With DFT-r2SCAN, we obtain for CdCu$_{2}$SSnTe$_{3}$ (space group #8) a highest Γ-point phonon frequency of the simulation cell of 287.6 cm-1. Calculations on L12 Pt3Ni (space group Pm-3m) with PET-OMat-S (machine-learned potential) yield a highest Γ-point phonon frequency of the simulation cell of 218.2 cm-1. Calculations on Cl$_{2}$LaSe$_{2}$ (space group #12) with r2SCAN+D3(BJ) yield a highest Γ-point phonon frequency of the simulation cell of 340.6 cm-1. Calculations on La$_{2}$O$_{2}$PbSn (space group #99) with DFT-PBEsol yield a highest Γ-point phonon frequency of the simulation cell of 504.7 cm-1 and a mixing energy relative to LaSnO and LaPbO in the P4/nmm structure of 2.703 meV/atom.